Simulation summary

MgZnGe2Te5 in P3m1
functional: r2SCAN+rVV10
unit cell volume (Z = 1): 251.3 Å³

Ta4Ir5Ga in P2/m
functional: r2SCAN meta-GGA
unit cell volume: 310.6 Å³
number of formula units Z: 2
volume per atom: 15.53 Å³

Ni6GaAl5 in Cmmm
functional: r2SCAN meta-GGA
unit cell volume: 282.2 Å³
number of atoms in the cell: 24

LaHf3 in Cmmm
functional: MACE-MPA-0 (machine-learned potential)
unit cell volume: 199.5 Å³
number of formula units Z: 2